Q: What does HSE12s give for Ti2PSb (space group No. 194) (+1% strain applied along the [11-20] axis)?
A: The theoretical band gap is 0.00 eV.

Task: estimate the r2SCAN+rVV10 result for BaLaAuSeS2 (space group No. 63).
Answer: electron effective mass 1.00 m_e

Task: estimate the DFT (r2SCAN) result for La6Ga11NbO28 (space group No. 5).
Answer: formation energy -2.73 eV/atom

Q: What does DFT (r2SCAN) give for La5GaSn2 (space group I4/mcm)?
A: The plasma frequency is 1.66 eV, the rms Fermi velocity is 2.11 ×10⁵ m/s, the resistivity times mean free path is 43.8 ×10⁻¹⁶ Ω m², the lowest plasma frequency is 1.39 eV, the highest plasma frequency is 2.09 eV and the resistivity times mean free path along best axis is 32.0 ×10⁻¹⁶ Ω m².

Q: What does HSE06 + SOC give for electrons in Zn2InGaO5 (space group P63/mmc)?
A: The Seebeck coefficient at 900 K (doping 1e+18 per cm³) is -468 μV/K, the Seebeck coefficient at 900 K (doping 1e+19 per cm³) is -274 μV/K and the Seebeck coefficient at 900 K (doping 1e+20 per cm³) is -107 μV/K.

Task: estimate the r2SCAN+rVV10 result for C21H28Cl6O3 (space group P1).
Answer: elastic constant (C24) -1.7 GPa, elastic constant (C25) 0.2 GPa, elastic constant (C26) -0.7 GPa, elastic constant (C34) -5.5 GPa, elastic constant (C35) 4.5 GPa and elastic constant (C36) -3.3 GPa

Q: What does r2SCAN+rVV10 with HSE06 band edges give for copper on the scandium site in CuScSb2S5 (space group No. 36)?
A: The transition level above valence band (-1/-2) is 0.64 eV and the transition level below conduction band (-1/-2) is 0.93 eV.

Q: What does r2SCAN with HSE06 band edges give for a largely disordered Tl3Pt gate on a-ZrO2, interfacial oxygen 7 nm⁻² (remark: a learned potential made the glass; doubtful)?
A: The hole barrier is 2.477 eV.